DFT results

trigonal BiGeVO6 (space group P312) was studied in r²SCAN+rVV10, where its volumetric mass density equals 6.73 g/cm³, its energy relative to the most stable decomposition products equals 88 meV atom⁻¹ and its atomisation energy per atom equals 5.18 eV per atom.
cubic Li3WAl4 (space group Im-3m) was studied in r2SCAN, where its ΔEf equals -0.13 eV per atom.
Within r2SCAN, tetragonal SrPdCl4 (space group I4/mcm) is found to have a volumetric mass density of 3.64 g/cm³, an energy relative to the most stable decomposition products of 29 meV atom⁻¹ and an atomisation energy per atom of 3.58 eV per atom.
cubic Rb2CdI4 (space group Fd-3m) was studied in HSE06, where its calculated direct band gap equals 3.56 eV.
In experiments on SnO2 (P42/mnm), the electron mass is 0.24 m_e (rutile). tetragonal rutile SnO2 was studied in r2SCAN, where its electron effective mass equals 0.22 m_e.
Experiment gives LiBaF3 (Pm-3m) a band gap of 9.8 eV. Within G0W0 with spin-orbit coupling, cubic LiBaF3 (space group Pm-3m) is found to have a calculated bandgap energy of 10.83 eV.
Within r²SCAN+U, monoclinic Cs2NaNiF6 (space group C2/m) is found to have an average volume per atom of 16.7 Å^3/atom.
Within r2SCAN, monoclinic Eu2NiCuAs2 (space group Pc) is found to have a maximum local moment m_max of 6.73 μ_B, a spontaneous magnetization of 1.27 T and an unsigned degree of spin polarisation at EF of 66 %.
Within r2SCAN, tetragonal SrSnN2 (space group I-42d) is found to have a volumetric mass density of 5.72 g/cm³, an energy relative to the most stable decomposition products of -27 meV atom⁻¹ and an atomisation energy per atom of 4.15 eV per atom.
Within r²SCAN+U, rhombohedral FeI3 (space group R-3c) is found to have an average volume per atom of 34.4 Å^3/atom.
Experimentally, VBr2 (P-3m1) has a formation enthalpy of -83 kcal/mol (CdI2 type, 298 K). CdI2-type VBr2 (space group P-3m1) was studied in r2SCAN, where its ΔEf equals -1.30 eV per atom.
Within PBE, cubic K4IF3 (space group Pm-3m) is found to have a ΔEf of -2.17 eV per atom.
monoclinic Hg4SeS3 (space group Pm) was studied in r²SCAN+rVV10, where its volumetric mass density equals 8.09 g/cm³, its energy relative to the most stable decomposition products equals 32 meV atom⁻¹ and its atomisation energy per atom equals 2.08 eV per atom.
trigonal Hf2CP (space group P-3m1) was studied in SevenNet-0 (machine-learned potential), where its G_Hill equals 73.54 GPa, its isotropic Young's modulus in the Voigt–Reuss–Hill (VRH) scheme equals 192.1 GPa, its elastic constant C11 equals 244.2 GPa, its elastic constant C12 equals 100.2 GPa, its elastic constant C13 equals 129.1 GPa and its elastic constant C33 equals 294.2 GPa.
Within PBEsol, Ti3NbC4 (space group Pm-3m) is found to have a ΔEf of -0.88 eV per atom.
trigonal CdHgSTe (space group P3m1) (+2.4% uniaxial strain along [0001]) was studied in r²SCAN+D3(BJ), where its calculated bandgap energy equals 0.00 eV.
Within HSE06, rhombohedral K2SnSi2O7 (space group R-3) is found to have a calculated bandgap energy of 5.91 eV.
Within r2SCAN, trigonal Ra2Pt (space group P-3m1) is found to have a calculated bandgap energy of 0.00 eV.
fluorite CdF2 (space group Fm-3m) (+2.4% biaxial strain in the (001) plane, other dimensions held) was studied in PBEsol, where its energy difference ΔE with respect to the unstrained lattice equals 9.912 meV atom⁻¹ and its average in-plane stress (σxx + σyy)/2 (tensile > 0) equals 5.513 GPa.
orthorhombic InAlPAs (space group Pmm2) was studied in PBEsol, where its polycrystalline P-wave velocity equals 5.218 km/s, its polycrystalline transverse sound velocity equals 2.858 km/s and its Debye temperature from elastic constants equals 329.0 K.
Ti2Li (space group I4/mmm) was studied in PBEsol, where its calculated bandgap energy equals 0.00 eV.
monoclinic AlBN2 (space group Cm) (+0.5% biaxial strain in the (001) plane) was studied in rev-vdW-DF2, where its bulk elastic modulus equals 208 GPa.
Within MACE-MPA-0 (machine-learned potential), ZrWAlC (space group P63mc) is found to have a bulk elastic modulus of 154 GPa.
cubic Al4SbP3 (space group P-43m) was studied in HSE06 (remark: doubtful: it includes the strain energy of another functional's geometry), where its energy of mixing ΔE_mix (reference states: AlP and AlSb, both in space group F-43m) equals 70.03 meV atom⁻¹.